DFT results

C10H11BrN3O3Re (P-1)
functional: r²SCAN+rVV10
quadrupole coupling size (Br): 200 MHz
highest NQR line (Br): 101 MHz

La2Ni4ZnSi3 (P-4m2)
functional: r²SCAN
quadrupole coupling size (Zn): 11.8 MHz
highest NQR line (Zn): 3.55 MHz